Within rVV10, RhPt (R-3m) (remark: doubtful) is found to have an E − E(P4/mmm) of 9.75 meV per atom.